Computed values

Ho8Cr7O28(NO4) (space group #23) by HSEsol => ΔEf -2.54 eV atom⁻¹
magnesium indium selenide (space group #166) by r2SCAN+rVV10 => ΔEf -0.91 eV atom⁻¹
CsNaWF6 (space group #163) by r2SCAN+U => ΔEf -2.92 eV atom⁻¹
Hf3Zn (space group #123) by PET-OMat-S (machine-learned potential) => ΔEf -0.12 eV atom⁻¹
KAmSiS4 (space group P21) by r2SCAN+rVV10 => ΔEf -1.50 eV atom⁻¹
CsRbH4As2 (space group #6) by hybrid DFT (HSE06) (remark: doubtful: it includes the strain energy of another functional's geometry) => ΔEf -0.27 eV atom⁻¹
Sr5N2SeS (space group #8) by DFT (PBEsol) => ΔEf -1.24 eV atom⁻¹
Sr4N2HBr (space group #166) by SevenNet-l3i5 (machine-learned potential) => ΔEf -0.98 eV atom⁻¹
Cs2AgCrCl6 (space group #225) by r2SCAN+U+rVV10 => ΔEf -1.69 eV atom⁻¹
Ag7SiF12 (space group #148) by DFT (r2SCAN) => ΔEf -1.71 eV atom⁻¹
PdGeAs2 (space group #14) by r2SCAN+rVV10 => ΔEf -0.23 eV atom⁻¹
Ti2CSb (space group P63/mmc) by SCAN (remark: doubtful: it includes the strain energy of another functional's geometry) => ΔEf -0.80 eV atom⁻¹
LiSr2RuO6 (space group #87) by SevenNet-0 (machine-learned potential) => ΔEf -1.91 eV atom⁻¹
Sr3ZnPtO6 (space group R-3c) by DFT (r2SCAN) => ΔEf -2.25 eV atom⁻¹
Sr2Pd3PtZn4 (space group #115) by DFT (r2SCAN) => ΔEf -0.63 eV atom⁻¹
Na3Nb2VTe6 (space group #193) by r2SCAN+rVV10 => ΔEf -0.73 eV atom⁻¹
Hf2ZnSi (space group #11) by DFT (r2SCAN) => ΔEf -0.59 eV atom⁻¹
CoPtCuAl5 (space group #99) by PET-OMat-S (machine-learned potential) => ΔEf -0.43 eV atom⁻¹
Sc2Ir2Zn (space group #71) by DFT (r2SCAN) => ΔEf -0.86 eV atom⁻¹
Ca3Hf2ZrSb6 (space group #8) by SG4 => ΔEf -0.71 eV atom⁻¹
Y2Sc (space group #139) by DFT (r2SCAN) => ΔEf 0.07 eV atom⁻¹
TiV3O6 (space group #146) by DFT (r2SCAN) => ΔEf -2.83 eV atom⁻¹
Sc4Co (space group I4/m) by DFT (r2SCAN) => ΔEf -0.10 eV atom⁻¹
Ti3In (space group #223) by MACE-MPA-0 (machine-learned potential) => ΔEf -0.13 eV atom⁻¹
Sn3Bi (space group Immm) by r2SCAN+rVV10 => ΔEf 0.10 eV atom⁻¹
K5InI6 (space group #12) by r2SCAN+rVV10 => ΔEf -1.49 eV atom⁻¹
CmHAt2 (space group #194) by r2SCAN+rVV10 => ΔEf -1.12 eV atom⁻¹
MgFeTiO4 (space group #76) by r2SCAN+U => ΔEf -2.72 eV atom⁻¹
RuRh4 (space group #166) by DFT (r2SCAN) => ΔEf 0.01 eV atom⁻¹
La2NiIn10 (space group #139) by DFT (r2SCAN) => ΔEf -0.35 eV atom⁻¹
Mg4CdIn2Ga4O8(PO4)4 (space group #12) by r2SCAN+rVV10 => ΔEf -2.42 eV atom⁻¹
Ti2TaNi2Al5 (space group #127) by DFT (r2SCAN) => ΔEf -0.46 eV atom⁻¹